| compound | space group | case | theory | remark | result |
|---|---|---|---|---|---|
| TaCrP | Pnma | - | r2SCAN meta-GGA | - | Cr–P nearest-neighbor distance 2.32 Å; Ta–P nearest-neighbor distance 2.58 Å |
| NpLi7O6 | R3 | - | r2SCAN meta-GGA | - | electron mass m* in the basal (ab) plane 31 m_0; electron effective mass along [001] 23 m_0 |
| Cu2Mg7S8 | P-3m1 | - | DFT (PBEsol) | - | V/N 17 A^3/atom |
| I-42d CuInSe2(110) covered by I-42d ZnGeAs2(110) | - | - | r²SCAN+rVV10 | not checked against measurements | valence band offset ΔEv (positive if lower in CuInSe2) 0.04 eV; conduction band offset ΔEc (positive if lower in CuInSe2) 0.62 eV |
| TiAl2 on 6H-SiC(0001) | - | - | r2SCAN meta-GGA | - | areal energy density of the interface 1.65 J/m2 |
| Ag5Ti2 | R-3m | - | EAM (force field) | - | elastic stiffness coefficient c44 25.31 GPa; ν (Hill average) 0.363; longitudinal acoustic velocity (polycrystalline average) 4.005 km/s; vt (polycrystal) 1.859 km/s; Debye temperature ΘD from the average sound velocity 240.5 K |
| HfNi2Si2 | I4/mmm | +1.5% uniaxial strain along [100], other dimensions held | DFT-LDA | - | mean density of states in a window of roughly ±0.2 eV centred on EF 0.515 states/eV per atom |
| YK2O6I | Fm-3m | (001) plane strained biaxially by +3% | HSE06+BSE | - | Eb (lowest direct exciton) 1.286 eV; refractive index n at 589 nm with electron-hole interaction 1.938 |
| RuNb3 | Fm-3m | - | r2SCAN meta-GGA | - | mean density of states in a window of roughly ±0.2 eV centred on EF 0.560 states/eV per atom; ⟨vF⟩ 5.475 10⁵ m/s |
| K2AgC2O6 | C2/m | - | r²SCAN shifted to the HSE06 gap | - | direct absorption edge (α = 10 μm⁻¹) 1.88 eV; ideal solar cell efficiency for a 0.5 μm thick absorber with direct absorption only 24.6 % |
| Mo5Ta2 | R-3m | (10-11)-oriented surface, 11.4 Å thick film | HSE06 hybrid DFT | - | mean density of states in a window of roughly ±0.2 eV centred on EF 0.595 states/eV per atom |
| KLi6RuO6 | R-3m | - | r2SCAN meta-GGA | - | valence-band separation Ev1 − Ev2 within the VBM spin channel 0.00 eV |
| YSiO2N | Cmcm | - | r2SCAN meta-GGA | - | stiffness matrix element C44 115 GPa; stiffness matrix element C55 95.8 GPa; stiffness matrix element C66 52.3 GPa |
| CuMnGaS3 | Cm | - | r²SCAN and HSE06 | - | strongest infrared line wavenumber 300 cm^-1; intensity of the strongest IR band 318 km/mol; IR intensity summed over all modes 1457 km/mol; highest polar longitudinal optical phonon frequency 398 cm^-1 |
| Sc6ZnTe2 | P-62m | - | r2SCAN meta-GGA | - | modulus of rigidity 48.2 GPa; Young's modulus (Y) 119 GPa; Poisson's ratio σ 0.23; density 4.88 g/cm³; bulk modulus (K) 72.8 GPa; AU 0.24 |
| Pd14SnTe | P4/mmm | - | r2SCAN meta-GGA | - | g(EF) 0.76 per eV per atom |
| Ga2Zn2Ba2Sr | R-3m | - | PET-OMat-S (machine-learned potential) | without LO-TO splitting | highest phonon wavenumber at q = 0 (without LO–TO splitting) 155 cm^-1 |
| KBiCrCl6 | C2/c | - | r²SCAN+U+rVV10 | - | electron density-of-states effective mass 4.9 m_0; conduction band effective density of states Nc at 300 K 2.7e+20 per cm³; energy of the next same-spin conduction band above the lowest conduction band 0.00 eV; energy of the opposite-spin conduction band minimum above the CBM 0.92 eV; hole effective mass 24 m_0; hole density-of-states effective mass 8.6 m_0 |
| CeOCl | P4/nmm | - | r²SCAN+U | - | Ce c-axis RMS displacement at 298 K 0.079 Å; u_rms,⊥c(Ce, 298 K) 0.072 Å; O c-axis RMS displacement at 298 K 0.094 Å; u_rms,⊥c(O, 298 K) 0.078 Å; Cl c-axis RMS displacement at 298 K 0.099 Å; u_rms,⊥c(Cl, 298 K) 0.113 Å |
| CsCdClBr2 | P21/m | - | r²SCAN+D3(BJ)-ATM | - | lowest optical-branch frequency at the BZ center (negative for an imaginary mode) 36.15 cm^-1; average electronic part of the relative permittivity 3.096; polarization-averaged long-wavelength refractive index 1.760 |
| Cu3Ag5 | P2/m | (001) plane strained biaxially by +0.8% | DFT (PBEsol) | - | V/N 15 A^3/atom |
| ZnPt5Ta4 | P4/mmm | - | r2SCAN meta-GGA | - | unscreened free-carrier plasma energy ħω_p 5.58 eV; smallest principal value of unscreened ħω_p 4.22 eV; lowest-energy plasmon 13.93 eV; localised surface plasmon Q factor (−ε1/ε2) for 633 nm light 0.17; solar absorptance of an opaque sample 37 %; T_vis of a 10 nm film 18 % |
| CoAs | P63/mmc | - | r2SCAN meta-GGA | - | Vzz at the Co nucleus -0.09 ×10²¹ V/m²; ηQ(Co) 0.09; magnitude of CQ(Co) 0.921 MHz; highest ν_NQR(Co) 0.197 MHz; Vzz at the As nucleus 6.24 ×10²¹ V/m²; ηQ(As) 0.01 |
| C2/c Nb2O5(100)/P2_1/m TiS3(001) stack | - | - | r²SCAN+rVV10 | - | work of separation 0.38 J/m2; closest atomic contact across the interface 3.01 Å; interfacial dipole energy 0.59 eV |
| RhCu5Br12 | C2/m | - | r²SCAN+U+rVV10 | - | calculated band gap of the insulating spin channel 1.55 eV |
| Fe3NiLi3O8 | R-3m | - | r²SCAN+U | - | calculated band gap 1.0 eV |
| Pt2Pd4Ni | Cmmm | - | r2SCAN meta-GGA | - | (ρλ)_max (worst transport axis) 13.6 ×10⁻¹⁶ Ω m²; degree of spin polarization of the current 4 % |
| La3Mg7Cu4 | C2/m | - | r2SCAN meta-GGA | - | stiffness matrix element C11 70.0 GPa; stiffness matrix element C12 49.3 GPa; stiffness matrix element C13 29.7 GPa; stiffness matrix element C22 66.8 GPa; stiffness matrix element C23 43.7 GPa; stiffness matrix element C33 67.0 GPa |
| Mn3SnC | Pm-3m | - | r2SCAN meta-GGA | - | bulk elastic modulus 94 GPa |
| Co3N | P6_322 | - | PBEsol+SOC | - | mean density of states in a window of roughly ±0.2 eV centred on EF 1.218 states/eV per atom; largest atomic spin magnetic moment 0.844 μ_B; max. abs. orbital moment on a single atom 0.028 μ_B |
| YbI2 | P-3m1 | holes | r²SCAN with spin–orbit coupling | The undoped crystal's own electrons and holes change the coefficient by 10 μV/K or more up to 10¹⁹ per cm³ at 300 K, up to 10²¹ at 600 K and up to 10²¹ at 900 K, and the second set's often at heavier doping and lower temperature too. Those values, of which some even have their sign reversed, hang on the gap, and on giving electrons and holes the same relaxation time. r2SCAN usually makes a gap too narrow. HSE06 gives these bands a gap of 2.43 eV; The holes are so heavy that they may hop rather than move in bands, which the calculation assumes | maximum power factor divided by relaxation time at 300 K 3.1 ×10¹⁰ W/(m K² s) |
| Pbca PdSe2(001)/P2_1/m ZrSe3(101) stack | - | - | r²SCAN+rVV10 | - | work of separation 0.27 J/m2; closest atomic contact across the interface 3.18 Å; interfacial dipole energy -0.06 eV |